At the r2SCAN-L level, Al₂BAs₂Sb (space group Imm2) (using the Ga₂BAs₂Sb cell parameters) shows a computed band-gap energy of 1.04 eV.

According to r²SCAN, CaBi (space group C2/m) has a computed band-gap energy of 0.00 eV.